Simulation summary

With r2SCAN+D3(BJ), we obtain for silicon(IV) selenide (P2_1/c, monoclinic) a volume of the unit cell of 318.9 Å³ and a number of formula units Z of 4.
Calculations on TaMoAs2 (P-6m2) with r2SCAN meta-GGA yield a volume of the unit cell of 67.00 Å³, a number of formula units Z of 1 and a volume per atom of 16.75 Å³.
Calculations on 2H-copper scandium oxide (P6_3/mmc, hexagonal) with DFT (PBE) yield a volume of the unit cell of 104.3 Å³, a number of formula units Z of 2 and a volume per atom of 13.04 Å³.
With DFT (PBE), we obtain for Nb6Mn6Ge (R-3m) a volume of the unit cell (hexagonal axes, 39 atoms) of 567.5 Å³.
Calculations on caesium sulphate (Pnma, orthorhombic) with rev-vdW-DF2 yield a volume of the unit cell (Z = 4) of 559.7 Å³.
Calculations on CaYLuO4 (Cmc2_1, orthorhombic) with r2SCAN meta-GGA yield a volume of the unit cell of 385.9 Å³ and a number of formula units Z of 4.
Calculations on Ir2PtNi (I-4m2, tetragonal) with BEEF-vdW yield a volume of the unit cell (Z = 2) of 112.7 Å³ and a volume per atom of 14.08 Å³.
With r2SCAN meta-GGA, we obtain for Hf4Fe2Al5 (P2/m, monoclinic) a volume of the unit cell (11 atoms) of 192.8 Å³ and a volume per atom of 17.53 Å³.